Simulation summary

We ran r2SCAN+rVV10 on ErMo(CN)8·4H2O (space group P4/nmm) and found that its incompressibility is 38 GPa.